DFT (r2SCAN) gives Cu$_2$O$_5$W [C2/m] a 50 K vibrational entropy of 20.8 J/(mol K), a 100 K vibrational entropy of 59.2 J/(mol K), a 200 K vibrational entropy of 130.4 J/(mol K), a 298 K vibrational entropy of 186.4 J/(mol K), a 600 K vibrational entropy of 305.6 J/(mol K) and a 1000 K vibrational entropy of 402.4 J/(mol K).
DFT (r2SCAN) gives PbPdO$_2$ (lead palladium oxide) [Imma] a 50 K vibrational entropy of 14.0 J/(mol K), a 100 K vibrational entropy of 36.8 J/(mol K), a 200 K vibrational entropy of 75.6 J/(mol K), a 298 K vibrational entropy of 106.0 J/(mol K), a 600 K vibrational entropy of 168.4 J/(mol K) and a 1000 K vibrational entropy of 218.0 J/(mol K).
r2SCAN+rVV10 predicts that Ag$_2$S (disilver sulfide) [P2$_1$2$_1$2] has a 50 K vibrational entropy of 26.4 J/(mol K), a 100 K vibrational entropy of 57.3 J/(mol K), a 200 K vibrational entropy of 100.2 J/(mol K), a 298 K vibrational entropy of 127.8 J/(mol K), a 600 K vibrational entropy of 178.8 J/(mol K) and a 1000 K vibrational entropy of 216.9 J/(mol K). Experiment gives Ag2S (rhombic, P21/c) a standard entropy of 146 J/(mol K) (298 K).
DFT (r2SCAN) predicts that Ba3Ir(CN)3 [P63/m] has a 50 K vibrational entropy of 45 J/(mol K), a 100 K vibrational entropy of 112 J/(mol K), a 200 K vibrational entropy of 210 J/(mol K), a 298 K vibrational entropy of 281 J/(mol K), a 600 K vibrational entropy of 426 J/(mol K) and a 1000 K vibrational entropy of 543 J/(mol K).
DFT (r2SCAN) predicts that LiNdO$_6$Ti$_2$ [Pmc2$_1$] has a 50 K vibrational entropy of 7 J/(mol K), a 100 K vibrational entropy of 34 J/(mol K), a 200 K vibrational entropy of 108 J/(mol K), a 298 K vibrational entropy of 177 J/(mol K), a 600 K vibrational entropy of 326 J/(mol K) and a 1000 K vibrational entropy of 448 J/(mol K).
DFT (r2SCAN) predicts that LaO$_4$Sr [Cm] has a 100 K vibrational entropy of 49.8 J/(mol K), a 200 K vibrational entropy of 114.6 J/(mol K), a 298 K vibrational entropy of 162.6 J/(mol K), a 600 K vibrational entropy of 257.4 J/(mol K) and a 1000 K vibrational entropy of 331.2 J/(mol K).
r2SCAN+U gives MnO$_8$P$_2$Ti [P2$_1$/m] a 50 K vibrational entropy of 10 J/(mol K), a 100 K vibrational entropy of 42 J/(mol K), a 200 K vibrational entropy of 119 J/(mol K), a 298 K vibrational entropy of 187 J/(mol K), a 600 K vibrational entropy of 348 J/(mol K) and a 1000 K vibrational entropy of 487 J/(mol K).
DFT (r2SCAN) gives L10 iron palladium (FePd) a 50 K vibrational entropy of 5.2 J/(mol K), a 100 K vibrational entropy of 21.0 J/(mol K), a 200 K vibrational entropy of 48.0 J/(mol K), a 298 K vibrational entropy of 66.2 J/(mol K), a 600 K vibrational entropy of 100.0 J/(mol K) and a 1000 K vibrational entropy of 125.4 J/(mol K).
DFT (r2SCAN) predicts that Co$_{16}$Hf$_6$Si$_7$ [Fm$\bar{3}$m] has a 50 K vibrational entropy of 38 J/(mol K), a 100 K vibrational entropy of 180 J/(mol K), a 200 K vibrational entropy of 496 J/(mol K), a 298 K vibrational entropy of 737 J/(mol K), a 600 K vibrational entropy of 1209 J/(mol K) and a 1000 K vibrational entropy of 1572 J/(mol K).
r2SCAN+U predicts that trirutile O$_6$Ta$_2$V has a 50 K vibrational entropy of 11.7 J/(mol K), a 100 K vibrational entropy of 41.4 J/(mol K), a 200 K vibrational entropy of 109.8 J/(mol K), a 298 K vibrational entropy of 170.1 J/(mol K), a 600 K vibrational entropy of 304.2 J/(mol K) and a 1000 K vibrational entropy of 413.1 J/(mol K).
DFT (r2SCAN) gives F$_6$LiRh [R$\bar{3}$] a 50 K vibrational entropy of 19.2 J/(mol K), a 100 K vibrational entropy of 56.0 J/(mol K), a 200 K vibrational entropy of 130.4 J/(mol K), a 298 K vibrational entropy of 189.6 J/(mol K), a 600 K vibrational entropy of 313.6 J/(mol K) and a 1000 K vibrational entropy of 412.0 J/(mol K).
DFT (r2SCAN) gives MgPd2PtO6 [Cmmm] a 50 K vibrational entropy of 8 J/(mol K), a 100 K vibrational entropy of 37 J/(mol K), a 200 K vibrational entropy of 105 J/(mol K), a 298 K vibrational entropy of 169 J/(mol K), a 600 K vibrational entropy of 315 J/(mol K) and a 1000 K vibrational entropy of 436 J/(mol K).
DFT (r2SCAN) gives beta-beryllium dihydroxide (Be(OH)2) a 50 K vibrational entropy of 1.0 J/(mol K), a 100 K vibrational entropy of 6.5 J/(mol K), a 200 K vibrational entropy of 23.5 J/(mol K), a 298 K vibrational entropy of 42.0 J/(mol K), a 600 K vibrational entropy of 93.0 J/(mol K) and a 1000 K vibrational entropy of 141.5 J/(mol K). Experimentally, it has a standard entropy of 47 J/(mol K) (298 K).
DFT (r2SCAN) gives ZnCN$_2$ (zinc carbodiimide) [I$\bar{4}$2d] a 50 K vibrational entropy of 6.4 J/(mol K), a 100 K vibrational entropy of 21.2 J/(mol K), a 200 K vibrational entropy of 50.4 J/(mol K), a 298 K vibrational entropy of 74.0 J/(mol K), a 600 K vibrational entropy of 126.4 J/(mol K) and a 1000 K vibrational entropy of 170.8 J/(mol K).
DFT (r2SCAN) gives O$_3$SnTa [C2] a 50 K vibrational entropy of 16.0 J/(mol K), a 100 K vibrational entropy of 42.0 J/(mol K), a 200 K vibrational entropy of 86.5 J/(mol K), a 298 K vibrational entropy of 122.0 J/(mol K), a 600 K vibrational entropy of 197.5 J/(mol K) and a 1000 K vibrational entropy of 258.5 J/(mol K).
DFT (r2SCAN) predicts that B$_6$C [R$\bar{3}$m] has a 50 K vibrational entropy of 0.0 J/(mol K), a 100 K vibrational entropy of 2.1 J/(mol K), a 200 K vibrational entropy of 16.1 J/(mol K), a 298 K vibrational entropy of 38.5 J/(mol K), a 600 K vibrational entropy of 113.4 J/(mol K) and a 1000 K vibrational entropy of 189.0 J/(mol K).